DFT results

Ti6Al2O in Fm-3m / r²SCAN / mean Bader charge on titanium atoms: 0.67 e / mean Bader charge on aluminum atoms: -1.23 e / mean Bader charge on oxygen atoms: -1.55 e
C$_{12}$H$_{10}$Br$_{2}$O$_{3}$ in P$\bar{1}$ / r2SCAN+rVV10 / mean Bader charge on carbon atoms: 0.24 e / mean Bader charge on hydrogen atoms: 0.08 e / mean Bader charge on oxygen atoms: -1.15 e / mean Bader charge on bromine atoms: -0.09 e